We ran r²SCAN on monoclinic Ir₂Fe [#8] and found that its cell volume per atom is 13.6 Å³/atom. When CrIrSi2 [P21/c] is calculated with r²SCAN, the cell volume per atom is 13.0 Å³/atom. When Co4Ni4AsP3 [I4mm] (at 2.5 GPa) is calculated with PBEsol, the cell volume per atom is 11.0 Å³/atom. We ran LDA on cubic Pt₇Sc [#225] and found that its cell volume per atom is 15.0 Å³/atom.